Q: What does r²SCAN give for Pd3CuGa2 (Ibam)?
A: The cell volume V (Z = 4) is 350.0 Å³.